DFT results

Formula, Symmetry, Case, Theory, Remark, "Highest power factor over relaxation time (with a coefficient of at least 100 microvolt per K, 300 K) [×10¹⁰ W/(m K² s)]", "Highest power factor over relaxation time (with a coefficient of at least 100 microvolt per K, 600 K) [×10¹⁰ W/(m K² s)]", "Highest power factor over relaxation time (with a coefficient of at least 100 microvolt per K, 900 K) [×10¹⁰ W/(m K² s)]"
bismuth oxyselenide, "I4/mmm, No. 139", electrons as charge carriers, r²SCAN + SOC, "The undoped crystal's own electrons and holes change the coefficient by 10 μV/K or more up to 10¹⁸ per cm³ at 600 K and up to 10¹⁹ at 900 K, and the second set's often at heavier doping and lower temperature too. Those values hang on the gap, and on giving electrons and holes the same relaxation time. r2SCAN usually makes a gap too narrow. HSE06 gives these bands a gap of 0.82 eV", 2.2, 11, 30